Simulation summary

When hexagonal Hg3AsSe4I [#186] is calculated with r2SCAN+rVV10 shifted to the HSE06 gap, the calculated E_onset − E_g is 0.05 eV, the absorption threshold for vertical transitions at α = 10 μm⁻¹ is 2.65 eV, the direct-transition absorption coefficient α(589 nm) is 1.6 per μm and the ideal solar cell efficiency η (thickness L = 0.5 μm, direct absorption) is 20.0 %.